Formula  Symmetry  Method  Unit-cell volume [Å³]  Number of atoms in the cell  Volume per atom [Å³]
CsLiOsO4  I-4, no. 82  MACE-MPA-0 (machine-learned potential)  299.3  14  21.38